| Formula | Symmetry | Case | Method | Result |
|---|---|---|---|---|
| Y6P2Se3S | C2/m, no. 12 | - | r2SCAN | DOS at EF 0.31 per eV per atom |
| Nb4N5 | I4/m, no. 87 | - | RPA@r²SCAN | formation energy per atom -1.1 eV per atom |
| TiO2-II | Pbcn, no. 60 | Al_Ti | r²SCAN with HSE06 band edges | photoluminescence linewidth at 300 K for recombination of a conduction-band electron with the defect in charge state 0 0.66 eV |
| Mg3PdGa2Al3 | P-62m | - | r2SCAN | density of states within about 0.2 eV of the Fermi energy 0.338 states/eV per atom |